{"formula": "Cu₃CdMnSbO₆", "sg": "C2", "case": "start: HSE06", "xc": "G₀W₀@HSE06", "band gap by G0W0 from HSE06 [eV]": 2.38, "least direct gap within one spin by G0W0 from HSE06 [eV]": 2.39, "splitting of the conduction edge between the spins by G0W0 from HSE06 [eV]": 0.00, "splitting of the valence edge between the spins by G0W0 from HSE06 [eV]": 0.00}